r²SCAN+rVV10 run on AgVP2S6 (space group P2/c) finished: Ag a-axis RMS displacement at 298 K = 0.240 Å, rms displacement u_rms of Ag along [010] at T = 298 K = 0.167 Å, root-mean-square displacement of silver along the c axis at 298 K = 0.241 Å, V a-axis RMS displacement at 298 K = 0.121 Å, rms displacement u_rms of V along [010] at T = 298 K = 0.107 Å, root-mean-square displacement of vanadium along the c axis at 298 K = 0.090 Å